KZnAsTe3 in P21/m; r2SCAN+rVV10; mean Bader charge (K) 0.80 e; mean Bader charge (Zn) 0.55 e; mean Bader charge (As) 0.29 e; mean Bader charge (Te) -0.55 e
Sn₃BaS₄ in Pm, No. 6; r2SCAN+rVV10; mean Bader charge (Ba) 1.44 e; mean Bader charge (Sn) 0.98 e; mean Bader charge (S) -1.09 e
SnS2 in Ibam; r2SCAN+rVV10; mean Bader charge (Sn) 1.61 e; mean Bader charge (S) -0.80 e
VFeNi2 in P4/mmm; DFT-r2SCAN; mean Bader charge (V) 1.03 e; mean Bader charge (Fe) -0.01 e; mean Bader charge (Ni) -0.51 e
RhNi₅Te₁₂ in C2/m, No. 12; r2SCAN+rVV10; mean Bader charge (Ni) 0.07 e; mean Bader charge (Rh) -0.23 e; mean Bader charge (Te) -0.01 e
Pd₂Ni₇La₃ in R3̄m, No. 166; DFT-r2SCAN; mean Bader charge (La) 1.29 e; mean Bader charge (Ni) -0.40 e; mean Bader charge (Pd) -0.55 e
TiVF6 in R-3; r2SCAN+U; mean Bader charge (Ti) 2.53 e; mean Bader charge (V) 1.81 e; mean Bader charge (F) -0.72 e
BiPdNd in F4̄3m, No. 216; r2SCAN+rVV10; mean Bader charge (Nd) 1.55 e; mean Bader charge (Pd) -0.95 e; mean Bader charge (Bi) -0.60 e
U₂KSe₆ in Immm, No. 71; r2SCAN+rVV10; mean Bader charge (K) 0.82 e; mean Bader charge (U) 1.97 e; mean Bader charge (Se) -0.80 e
tellurite (TeO₂); r2SCAN+rVV10; mean Bader charge (Te) 2.42 e; mean Bader charge (O) -1.21 e
Au₂Zr in I4/mmm, No. 139; DFT-r2SCAN; mean Bader charge (Zr) 1.78 e; mean Bader charge (Au) -0.89 e
RhNi₂Sc₆ in Immm, No. 71; DFT-r2SCAN; mean Bader charge (Sc) 1.21 e; mean Bader charge (Ni) -1.91 e; mean Bader charge (Rh) -2.96 e